delafossite cuprous aluminate (space group R-3m, rhombohedral); r2SCAN meta-GGA; Γ-point frequency of the computational cell's topmost phonon branch 773.1 cm-1
BaCuTeO6 (space group P312); r2SCAN meta-GGA; max. phonon frequency 698 cm-1; frequency of the highest longitudinal optical (LO) mode at the Γ point 696 cm-1; phonon band centre 355 cm-1; first-moment Debye temperature 680 K; width of the largest phonon bandgap 60 cm-1; zero-point energy 65.9 meV/atom
SnV3O8 (space group P1, triclinic), absolute temperature 300 K; r²SCAN+U; upper cut-off frequency enclosing 50% of the integrated spectral thermal conductivity κ(ω) 80 cm-1; upper cut-off frequency enclosing 90% of the integrated spectral thermal conductivity κ(ω) 220 cm-1
Ga4TiO8 (space group C2/m, monoclinic), antisite gallium on the titanium sublattice (GaTi); HSE06 hybrid DFT (remark: further charges may be stable); (+/-) defect level above the top of the valence band 0.85 eV; (+/-) defect level below the bottom of the conduction band 3.41 eV